Simulation summary

chalcopyrite GaCuS2, mobile electrons by HSE06 + spin-orbit coupling → Seebeck coefficient at 900 K (doping 1e+18 per cm³) -434 μV/K, Seebeck coefficient at 900 K (doping 1e+19 per cm³) -243 μV/K, Seebeck coefficient at 900 K (doping 1e+20 per cm³) -93 μV/K
Ca4YO10B3 (Cm), p-type conduction by r²SCAN + spin-orbit coupling → Seebeck coefficient at 900 K (doping 1e+18 per cm³) 794 μV/K, Seebeck coefficient at 900 K (doping 1e+19 per cm³) 595 μV/K, Seebeck coefficient at 900 K (doping 1e+20 per cm³) 397 μV/K, Seebeck coefficient at 900 K (doping 1e+21 per cm³) 199 μV/K
Ga2BaSb2O7 (R32), mobile electrons by r²SCAN + spin-orbit coupling → Seebeck coefficient at 900 K (doping 1e+18 per cm³) -703 μV/K, Seebeck coefficient at 900 K (doping 1e+19 per cm³) -505 μV/K, Seebeck coefficient at 900 K (doping 1e+20 per cm³) -306 μV/K, Seebeck coefficient at 900 K (doping 1e+21 per cm³) -109 μV/K
CuNbS3 (Pnma), electrons by r²SCAN + spin-orbit coupling (remark: The undoped crystal's own electrons and holes change the coefficient by 10 μV/K or more up to 10¹⁹ per cm³ at 600 K and up to 10²⁰ at 900 K, and the second set's often at heavier doping and lower temperature too. Those values, of which some even have their sign reversed, hang on the gap, and on giving electrons and holes the same relaxation time. r2SCAN usually makes a gap too narrow) → Seebeck coefficient at 900 K (doping 1e+18 per cm³) 49 μV/K, Seebeck coefficient at 900 K (doping 1e+19 per cm³) -19 μV/K, Seebeck coefficient at 900 K (doping 1e+20 per cm³) -290 μV/K, Seebeck coefficient at 900 K (doping 1e+21 per cm³) -164 μV/K
spinel MgRh2O4 (Fd-3m), holes by r²SCAN + spin-orbit coupling (remark: The undoped crystal's own electrons and holes change the coefficient by 10 μV/K or more up to 10¹⁸ per cm³ at 900 K, and the second set's often at heavier doping and lower temperature too. Those values hang on the gap, and on giving electrons and holes the same relaxation time. r2SCAN usually makes a gap too narrow. HSE06 gives these bands a gap of 3.12 eV; The holes are so heavy that they may hop rather than move in bands, which the calculation assumes) → Seebeck coefficient at 900 K (doping 1e+18 per cm³) 716 μV/K, Seebeck coefficient at 900 K (doping 1e+19 per cm³) 708 μV/K, Seebeck coefficient at 900 K (doping 1e+20 per cm³) 512 μV/K, Seebeck coefficient at 900 K (doping 1e+21 per cm³) 314 μV/K
CrAg3O4Cl (P4/nmm), mobile electrons by HSE06 + spin-orbit coupling → Seebeck coefficient at 900 K (doping 1e+18 per cm³) -766 μV/K, Seebeck coefficient at 900 K (doping 1e+19 per cm³) -568 μV/K, Seebeck coefficient at 900 K (doping 1e+20 per cm³) -370 μV/K, Seebeck coefficient at 900 K (doping 1e+21 per cm³) -181 μV/K
Sn5TeS4 (C2/m), mobile electrons by HSE06 + spin-orbit coupling → Seebeck coefficient at 900 K (doping 1e+19 per cm³) -26 μV/K, Seebeck coefficient at 900 K (doping 1e+20 per cm³) -152 μV/K
Au7Rb3 (Cmmm), p-type conduction by r²SCAN + spin-orbit coupling (remark: The undoped crystal's own electrons and holes change the coefficient by 10 μV/K or more up to 10²¹ per cm³ at 300 K, up to 10²¹ at 600 K and up to 10²¹ at 900 K, and the second set's often at heavier doping and lower temperature too. Those values, of which some even have their sign reversed, hang on the overlap, and on giving electrons and holes the same relaxation time. r2SCAN can close a real gap. HSE06 gives these bands no gap) → Seebeck coefficient at 900 K (doping 1e+18 per cm³) -2 μV/K, Seebeck coefficient at 900 K (doping 1e+19 per cm³) -2 μV/K, Seebeck coefficient at 900 K (doping 1e+20 per cm³) -2 μV/K, Seebeck coefficient at 900 K (doping 1e+21 per cm³) 1 μV/K
GaBaH5 (P21), mobile electrons by r²SCAN + spin-orbit coupling → Seebeck coefficient at 900 K (doping 1e+18 per cm³) -649 μV/K, Seebeck coefficient at 900 K (doping 1e+19 per cm³) -451 μV/K, Seebeck coefficient at 900 K (doping 1e+20 per cm³) -256 μV/K, Seebeck coefficient at 900 K (doping 1e+21 per cm³) -92 μV/K
SnZnLa2S5 (Cmc21), mobile electrons by HSE06 + spin-orbit coupling → Seebeck coefficient at 900 K (doping 1e+18 per cm³) -588 μV/K, Seebeck coefficient at 900 K (doping 1e+19 per cm³) -421 μV/K, Seebeck coefficient at 900 K (doping 1e+20 per cm³) -227 μV/K, Seebeck coefficient at 900 K (doping 1e+21 per cm³) -61 μV/K
MoP2 (Cmc21), p-type conduction by HSE06 + spin-orbit coupling → Seebeck coefficient at 900 K (doping 1e+18 per cm³) -2 μV/K, Seebeck coefficient at 900 K (doping 1e+19 per cm³) -2 μV/K, Seebeck coefficient at 900 K (doping 1e+20 per cm³) 0 μV/K, Seebeck coefficient at 900 K (doping 1e+21 per cm³) 15 μV/K
Rh3HoC (Pm-3m), p-type conduction by r²SCAN + spin-orbit coupling (remark: The undoped crystal's own electrons and holes change the coefficient by 10 μV/K or more up to 10²⁰ per cm³ at 300 K, up to 10²¹ at 600 K and up to 10²¹ at 900 K, and the second set's often at heavier doping and lower temperature too. Those values, of which some even have their sign reversed, hang on the overlap, and on giving electrons and holes the same relaxation time. r2SCAN can close a real gap. In the DFT code and without spin-orbit coupling, HSE06 gives these bands no gap) → Seebeck coefficient at 900 K (doping 1e+18 per cm³) -5 μV/K, Seebeck coefficient at 900 K (doping 1e+19 per cm³) -5 μV/K, Seebeck coefficient at 900 K (doping 1e+20 per cm³) -1 μV/K, Seebeck coefficient at 900 K (doping 1e+21 per cm³) 35 μV/K
Cd2CaSb2 (P-3m1), p-type conduction by HSE06 + spin-orbit coupling → Seebeck coefficient at 900 K (doping 1e+18 per cm³) 24 μV/K, Seebeck coefficient at 900 K (doping 1e+19 per cm³) 328 μV/K, Seebeck coefficient at 900 K (doping 1e+20 per cm³) 176 μV/K
Cs2Cd(SeO3)2 (R-3m), electrons by HSE06 + spin-orbit coupling → Seebeck coefficient at 900 K (doping 1e+18 per cm³) -612 μV/K, Seebeck coefficient at 900 K (doping 1e+19 per cm³) -414 μV/K, Seebeck coefficient at 900 K (doping 1e+20 per cm³) -223 μV/K, Seebeck coefficient at 900 K (doping 1e+21 per cm³) -72 μV/K
Al4Sr3O9 (P-1), p-type conduction by r²SCAN + spin-orbit coupling (remark: The holes are so heavy that they may hop rather than move in bands, which the calculation assumes) → Seebeck coefficient at 900 K (doping 1e+18 per cm³) 841 μV/K, Seebeck coefficient at 900 K (doping 1e+19 per cm³) 642 μV/K, Seebeck coefficient at 900 K (doping 1e+20 per cm³) 444 μV/K, Seebeck coefficient at 900 K (doping 1e+21 per cm³) 245 μV/K
VAg5O4F2 (Amm2), p-type conduction by HSE06 + spin-orbit coupling → Seebeck coefficient at 900 K (doping 1e+18 per cm³) 770 μV/K, Seebeck coefficient at 900 K (doping 1e+19 per cm³) 572 μV/K, Seebeck coefficient at 900 K (doping 1e+20 per cm³) 374 μV/K, Seebeck coefficient at 900 K (doping 1e+21 per cm³) 176 μV/K
M-TaYO4 (C2/c), p-type conduction by HSE06 + spin-orbit coupling → Seebeck coefficient at 900 K (doping 1e+18 per cm³) 790 μV/K, Seebeck coefficient at 900 K (doping 1e+19 per cm³) 592 μV/K, Seebeck coefficient at 900 K (doping 1e+20 per cm³) 395 μV/K, Seebeck coefficient at 900 K (doping 1e+21 per cm³) 209 μV/K
Ta2CaBa3O9 (P-3m1), mobile electrons by HSE06 + spin-orbit coupling → Seebeck coefficient at 900 K (doping 1e+18 per cm³) -712 μV/K, Seebeck coefficient at 900 K (doping 1e+19 per cm³) -515 μV/K, Seebeck coefficient at 900 K (doping 1e+20 per cm³) -325 μV/K, Seebeck coefficient at 900 K (doping 1e+21 per cm³) -158 μV/K
InSe3 (P1), mobile electrons by r²SCAN + spin-orbit coupling (remark: The undoped crystal's own electrons and holes change the coefficient by 10 μV/K or more up to 10¹⁸ per cm³ at 900 K, and the second set's often at heavier doping and lower temperature too. Those values hang on the gap, and on giving electrons and holes the same relaxation time. r2SCAN usually makes a gap too narrow. HSE06 gives these bands a gap of 1.38 eV) → Seebeck coefficient at 900 K (doping 1e+18 per cm³) -488 μV/K, Seebeck coefficient at 900 K (doping 1e+19 per cm³) -390 μV/K, Seebeck coefficient at 900 K (doping 1e+20 per cm³) -208 μV/K, Seebeck coefficient at 900 K (doping 1e+21 per cm³) -63 μV/K
Ag2HgSiTe3Se (Cm), electrons by HSE06 + spin-orbit coupling → Seebeck coefficient at 900 K (doping 1e+18 per cm³) -512 μV/K, Seebeck coefficient at 900 K (doping 1e+19 per cm³) -341 μV/K, Seebeck coefficient at 900 K (doping 1e+20 per cm³) -182 μV/K